DFT results

formula; symmetry; functional; average Li Bader charge [e]; average Ti Bader charge [e]; average Ni Bader charge [e]; average Ga Bader charge [e]; average Al Bader charge [e]
Li2Ti2Ni2GaAl; P-4m2; r2SCAN meta-GGA; 0.81; 1.23; -2.16; -0.68; 0.92